{"formula": "FeHfTa₄", "sg": "C2/m, monoclinic", "xc": "SevenNet-0 (machine-learned potential)", "remark": "doubtful: it relaxed to a cell whose proportions differ from the given one's by over 8%", "V/N [Å^3/atom]": 17.8}
{"formula": "Al₃CrTi₄", "sg": "P4/mmm, tetragonal", "xc": "r²SCAN", "CIELAB lightness L*": 78, "color coordinate a*": 1, "CIELAB yellow-blue coordinate b*": 0.00, "C*_ab": 1}